DFT results

[PBEsol] CoPtNi3Al5 (#139): magnetic moment per formula unit = 0.14 μB
[r2SCAN] Ti4VSiSb2 (#140): total spin moment = 0.00 μB per formula unit
[WC] FeCoNi2 (#123): net moment = 5.53 μB/formula unit
[r2SCAN+U] CoFe3In4O12 (#11): total magnetic moment per formula unit = 0.00 μB
[r2SCAN] Ca2NpN2 (#194) (remark: the magnetic order is undecided): magnetic moment = 3.61 μB per formula unit
[r2SCAN+rVV10] CoNbO3 (#148) (remark: not the ground state): net magnetic moment = 2.0 μB per formula unit
[r2SCAN] Ca2La2Y (#164): magnetic moment per formula unit = 0.00 μB
[PBE] Hf2ZrNi3Si3 (#11): magnetic moment = 0.00 μB/formula unit
[r2SCAN] LaMg2FeH8 (#164): magnetic moment = 0.00 μB/formula unit
[PBE] tetragonal MoO2: magnetic moment = 2.00 μB per formula unit
[HSE06+D3] CH5PO3N2 (#2): total spin moment = 0.00 μB per formula unit
[r2SCAN+U] FeO (#14): magnetic moment per formula unit = 0.00 μB
[r2SCAN] La2CuRuO6 (P-1): magnetic moment = 2.0 μB/formula unit
[r2SCAN] ScZrIn (#194): magnetic moment = 0.00 μB/formula unit
[r2SCAN+rVV10] LuBiSnO6 (#2): magnetic moment per formula unit = 0.00 μB
[r2SCAN+rVV10] NiPS4 (#2): net magnetic moment = 0.00 μB per formula unit
[r2SCAN] Mn2Ge (Fm-3m): net moment per formula unit = 0.00 μB
[HISS] L11 CuNi (remark: doubtful; other calculations of this phase find no net moment): total moment μ_tot = 1.04 μB per formula unit
[PBEsol] Ni6Co2Cu3Al (#71) (remark: another spin order may be lower): magnetic moment = 5.12 μB per formula unit
[r2SCAN] CaPd3B (Pm-3m): magnetic moment = 0.00 μB/formula unit
[r2SCAN] CrAlGe (#153): total magnetic moment = 0.00 μB per formula unit
[rVV10] SmRh2 (Fd-3m) (remark: 4f moments left out): net magnetic moment = 0.00 μB/formula unit
[r2SCAN] RhSbTe (P213): magnetic moment per formula unit = 0.00 μB
[r2SCAN] Fe3Co4Zn (#141): total magnetic moment per formula unit = 14.65 μB